First-principles data

Crystal	Symmetry	Functional	Result
MgAu2Zn3	Immm	r2SCAN meta-GGA	unit cell volume 405.1 Å³; number of formula units Z 4
B1 scandium(III) nitride	-	BLYP	unit cell volume (Z = 4) 94.45 Å³; volume per atom 11.81 Å³
V₄Al₂₃	P6₃/mmc	r2SCAN meta-GGA	unit cell volume 851.0 Å³; number of formula units Z 2
Mg2Pd3In	R-3m	r2SCAN meta-GGA	unit cell volume (hexagonal axes, 18 atoms) 326.2 Å³
CSi3	P3m1	DFT (PBEsol)	unit cell volume (Z = 1) 58.18 Å³
Mg₂Pb₃S₅	R3̄m	r²SCAN+rVV10	unit cell volume (hexagonal axes) 679.5 Å³; number of formula units Z 3
NbMoO₂F₄	P1̄	r²SCAN+U	unit cell volume (16 atoms) 252.0 Å³
Ru₂AgCu₃	Amm2	HSE06 hybrid DFT	unit cell volume (12 atoms) 162.6 Å³